r2SCAN run on CaZn2N2 (Ibca) finished: atomic volume = 14 Å^3/atom
PBEsol run on Ti2AlN (P63/mmc) finished: ωln = 34.8 meV, λ⟨ω²⟩ = 480 meV²
PBEsol run on Al3PSb2 (I-4m2) (remark: without LO-TO splitting) finished: highest Γ-point phonon frequency = 380 1/cm
the RPA on formation and cohesion (on PBEsol's orbitals) run on Y2CdGe2 (P4/mbm) finished: formation energy E_f at the RPA level = -0.81 eV atom⁻¹, cohesive energy E_coh from ACFDT-RPA = 4.07 eV atom⁻¹
HSE06 with spin-orbit coupling run on pseudocubic cadmium indium selenide finished: HSE06 spin splitting at the conduction band minimum = 0.000 meV, HSE06 band-gap energy (SOC included) = 1.78 eV, spin splitting at the top of the valence band with the HSE06 hybrid functional = 0.000 meV, ΔSO (HSE06+SOC) = 0.415 eV, HSE06 Rashba coefficient αR at the CBM = 0.03 eV Å, HSE06 valence-band-edge Rashba constant = 0.05 eV Å [measured: band gap = 1.55 eV (α, indirect, photoconductivity)]
PBEsol run on In2AlN3 (Imm2) finished: frequency of the lowest Γ-point optical mode (negative values denote imaginary frequencies) = 108.3 1/cm, lattice thermal conductivity at room temperature, averaged over x, y and z = 64.16 W m-1 K-1, direction-averaged lattice contribution to the thermal conductivity at room temperature with every element isotopically pure = 64.85 W m-1 K-1
rev-vdW-DF2 run on CdCl2-type cobalt chloride, (0001) biaxial strain, ε = -0.75% finished: maximum local spin moment = 2.477 μ_B, ΔE vs. the undeformed cell = 0.853 meV per atom, average in-plane stress (tensile positive) = -0.697 GPa [measured: unstrained CoCl2 (rhombohedral, R-3m): ordered moment = 3.1 μB (for Co, neutron diffraction)]
r2SCAN+rVV10 run on CaBi2 (Cmcm) finished: calculated density = 8.30 g/cm^3, energy relative to the most stable decomposition products = -15 meV per atom, atomization energy per atom = 3.08 eV atom⁻¹, density of states at the Fermi energy = 0.29 per eV per atom